Computed values

* AlIr2ScLa in I-4m2: r2SCAN avg. Im ε_inter for λ from 800 to 2500 nm 36
* TaY3B7 in Cmcm: r2SCAN avg. Im ε_inter for λ from 800 to 2500 nm 23
* Mo3V2TiB4 in Amm2: r2SCAN avg. Im ε_inter for λ from 800 to 2500 nm 46
* RuTc in P-6m2: r2SCAN avg. Im ε_inter for λ from 800 to 2500 nm 42
* Ir8Cr in I4/mmm: r2SCAN avg. Im ε_inter for λ from 800 to 2500 nm 65
* Pt5MgSi in P4/mmm: r2SCAN avg. Im ε_inter for λ from 800 to 2500 nm 34
* Ba2AuAs3 in Fmmm: r²SCAN+rVV10 avg. Im ε_inter for λ from 800 to 2500 nm 8.9
* Zr3GeC2 in P63/mmc: r2SCAN avg. Im ε_inter for λ from 800 to 2500 nm 22
* InTi3S6 in P-3m1: r²SCAN+rVV10 avg. Im ε_inter for λ from 800 to 2500 nm 12
* AuRhTa in Imm2: r2SCAN avg. Im ε_inter for λ from 800 to 2500 nm 20
* Pd12Ti3Sc in P4/mmm: r2SCAN avg. Im ε_inter for λ from 800 to 2500 nm 23
* BaSrCuSi3 in Fmmm: r2SCAN avg. Im ε_inter for λ from 800 to 2500 nm 13